Simulation summary

Crystal, Space group, Method, Remark, Result, observed
K2NiF4, I4/mmm, HSE06, not the ground state, largest atomic spin magnetic moment 1.766 Bohr magnetons, "ordered moment 2 μB (K2NiF4 type, for Ni)"
C13H14ClN5, P-1, r²SCAN+rVV10, -, elastic stiffness C45 -2.1 GPa; elastic stiffness C46 1.6 GPa; elastic stiffness C56 -1.6 GPa, -